Computed values

## Gd2SiO5 (C2/c), calculated at 600 K
DFT (r2SCAN) results
cutoff frequency for 50% of the phonon heat transport in 100 nm grains: 52 1/cm
cutoff frequency for 90% of the phonon heat transport in 100 nm grains: 296 1/cm

## Fe3Al2Si3 (P-1), at 300 K
DFT (r2SCAN) results
cutoff frequency for 50% of the phonon heat transport in 100 nm grains: 126 1/cm
cutoff frequency for 90% of the phonon heat transport in 100 nm grains: 294 1/cm

## cubic Na2MoO4, calculated at 300 K
DFT (r2SCAN) results
cutoff frequency for 50% of the phonon heat transport in 100 nm grains: 78 1/cm
cutoff frequency for 90% of the phonon heat transport in 100 nm grains: 353 1/cm

## Sr6Y2Al4O15 (C2), calculated at 300 K
DFT (r2SCAN) results
cutoff frequency for 90% of the phonon heat transport in 100 nm grains: 430 1/cm

## half-Heusler ZrNiGe, calculated at 600 K
DFT (r2SCAN) results
cutoff frequency for 50% of the phonon heat transport in 100 nm grains: 131 1/cm
cutoff frequency for 90% of the phonon heat transport in 100 nm grains: 207 1/cm

## perovskite PrRhO3, calculated at 300 K
DFT (r2SCAN) results
cutoff frequency for 50% of the phonon heat transport in 100 nm grains: 88 1/cm
cutoff frequency for 90% of the phonon heat transport in 100 nm grains: 227 1/cm

## SnVO4 (Cmmm), calculated at 600 K
r2SCAN+U results
cutoff frequency for 50% of the phonon heat transport in 100 nm grains: 144 1/cm
cutoff frequency for 90% of the phonon heat transport in 100 nm grains: 353 1/cm

## CaTi4(PO4)6 (R-3), calculated at 300 K
DFT (r2SCAN) results
cutoff frequency for 50% of the phonon heat transport in 100 nm grains: 104 1/cm
cutoff frequency for 90% of the phonon heat transport in 100 nm grains: 384 1/cm